| Compound | Symmetry | System | Theory | Result |
|---|---|---|---|---|
| SrCmIO6 | P-31c, trigonal | - | r²SCAN | valence-band hole effective mass within the ab plane 8.4 m0 |
| Zr3NbBi | C2/m | (100) surface, 10.9 Å film | HSE06 | mean density of states in a window of roughly ±0.2 eV centred on EF 0.682 states/eV per atom |
| La2O2(SO4) | C2/c, monoclinic | at T = 600 K | r²SCAN | lattice thermal conductivity (κl) along [100] 1.3 W m-1 K-1; lattice thermal conductivity κl in the b direction 2.2 W m-1 K-1; c-axis lattice thermal conductivity 2.2 W m-1 K-1 |
| Ti2P | P-62m, hexagonal | - | r²SCAN | partial DOS of Ti 3d states at EF per eV and Ti atom 1.21; partial DOS of P 3p states at EF per eV and P atom 0.082 |